First-principles data

Mn5S4Se (space group Cm); PBEsol; unit cell volume (20 atoms): 426.5 Å³; volume per atom: 21.32 Å³
rhombohedral Fe$_7$O$_{12}$Ru (space group R3, #146); r2SCAN+U; unit-cell volume (hexagonal axes): 612.6 Å³; number of formula units Z: 3